Compound; Space group; Case; Theory; Result
(130) Zr3SiC surface; Cmcm; -; DFT (r2SCAN); adsorption energy of H by r2SCAN -1.53 eV
(101) Ni3V3Nb6C2 surface; Imm2; -; DFT (r2SCAN); adsorption energy of H by r2SCAN -1.16 eV
(10-10) six-layer hexagonal barium ruthenium trioxide surface; -; -; DFT (r2SCAN); "adsorption energy of H by r2SCAN -1.023 eV; adsorption energy of CO by r2SCAN -2.02 eV; adsorption energy of H less that of CO by r2SCAN 1.00 eV"
Mn11Pd21; P4/mmm; (111) surface; DFT (r2SCAN); "adsorption energy of H by r2SCAN -0.56 eV; adsorption energy of O by r2SCAN -0.30 eV; adsorption energy of H less that of O by r2SCAN -0.26 eV"
Nb5C4H; I4/m; (001) surface; DFT (r2SCAN); "adsorption energy of H by r2SCAN 0.05 eV; adsorption energy of NH2 by r2SCAN -0.62 eV; adsorption energy of H less that of NH2 by r2SCAN 0.67 eV"